First-principles data

YNiGaAl3 (space group Cmcm) by DFT (r2SCAN) -> bare intraband plasma frequency ħω_p 4.38 eV, minimum Drude plasma frequency over polarization directions 2.97 eV, lowest plasmon frequency 15.15 eV, Q_LSP (−ε′/ε″) at 633 nm 0.04, solar absorptivity of the opaque material 39 %, visible transmittance T_vis at a film thickness of 10 nm 19 %
Ga2Cu2TeSe3 (space group C2, monoclinic) by DFT (r2SCAN) -> κ_L along a at 300 K (BTE, r2SCAN) 7.53 W m⁻¹ K⁻¹, κ_L along b at 300 K (r2SCAN, phonon BTE) 6.50 W m⁻¹ K⁻¹, c-axis phonon thermal conductivity κ_ph at T = 300 K (Boltzmann transport equation, r²SCAN meta-GGA) 7.02 W m⁻¹ K⁻¹, Λ at κ_cum/κ_L = 0.5 (r2SCAN phonon BTE, 300 K) 175.6 nm, r2SCAN-BTE orientationally averaged lattice thermal conductivity at 300 K in the isotopically pure limit 7.12 W m⁻¹ K⁻¹, 4ph scattering rate Γ_4ph normalised by the total rate for heat-carrying modes at 300 K (BTE with r2SCAN force constants) 12.0 %